{"formula": "Ti₆Mn₅Ir", "sg": "Immm, no. 71", "xc": "r2SCAN meta-GGA", "plasma frequency [eV]": 4.26, "r.m.s. Fermi speed [×10⁵ m/s]": 3.85, "product of electrical resistivity ρ and carrier mean free path λ [×10⁻¹⁶ Ω m²]": 11.7, "plasma frequency along the direction where it is lowest [eV]": 4.07, "largest intraband plasma frequency [eV]": 4.61, "product of resistivity and electron mean free path along the most favourable axis [×10⁻¹⁶ Ω m²]": 9.96}
{"formula": "In₂Te₂S", "sg": "Imm2, no. 44", "xc": "r2SCAN meta-GGA", "ε_elec from r2SCAN": 7.79}